First-principles data

Hf3Sn4V4Zr in Amm2, #38 was studied in SevenNet-0 (machine-learned potential) (remark: doubtful: it relaxed to a cell whose proportions differ from the given one's by over 8%), where its unit-cell volume (24 atoms) equals 488.8 Å³ and its volume per atom equals 20.37 Å³.

Within r2SCAN, CdMgS3Zn in Cm, #8 is found to have a volume of the conventional unit cell of 269.0 Å³ and a number of formula units Z of 2.

GaRh2V in Fm-3m, #225 was studied in r2SCAN, where its unit-cell volume equals 220.2 Å³, its number of formula units Z equals 4 and its volume per atom equals 13.76 Å³.

Ga2InN12Sc8Y in C2/m, #12 was studied in r2SCAN, where its cell volume V (48 atoms) equals 552.5 Å³.

Within PET-OMat-S (machine-learned potential), AuIrMn3Mo3 in Pm, #6 is found to have a unit cell volume of 110.8 Å³ and a number of formula units Z of 1.

Al3Au3Ca in P21/m, #11 was studied in r2SCAN, where its volume of the conventional unit cell equals 268.7 Å³ and its number of atoms in the cell equals 14.

Within r2SCAN, Ga in Cmcm, #63 is found to have a conventional cell volume of 72.52 Å³ and a number of atoms in the cell of 4.

Cu2MgTa in Pmmm, #47 was studied in vdW-DF-C09, where its unit cell volume equals 58.03 Å³ and its number of formula units Z equals 1.

CsFeS3Sn in Fmm2, #42 was studied in r2SCAN+rVV10, where its unit cell volume (Z = 8) equals 1316 Å³.

Ag2AlF6Li in Fm-3m, #225 was studied in r2SCAN, where its cell volume V equals 441.1 Å³, its number of atoms in the cell equals 40 and its volume per atom equals 11.03 Å³.

CoO2Rb in P4/nmm, #129 was studied in r2SCAN+U, where its unit-cell volume (8 atoms) equals 123.4 Å³.

Within r2SCAN+rVV10, CaSeO4·2H2O in C2/c, #15 is found to have a unit cell volume of 513.6 Å³, a number of atoms in the cell of 48 and a volume per atom of 10.70 Å³.

MoNb2Zr in Cmmm, #65 was studied in r2SCAN, where its volume of the conventional unit cell (Z = 2) equals 148.3 Å³.

Within r2SCAN, C3Co2FeLu3 in P42/mmc, #131 is found to have a cell volume (18 atoms) of 259.9 Å³.

reidite (ZrSiO4) in I41/a was studied in SevenNet-l3i5 (machine-learned potential), where its conventional cell volume (Z = 4) equals 243.8 Å³.

Al2LiN4Nb in Pmn21, #31 was studied in r2SCAN, where its conventional cell volume (16 atoms) equals 183.2 Å³ and its volume per atom equals 11.45 Å³.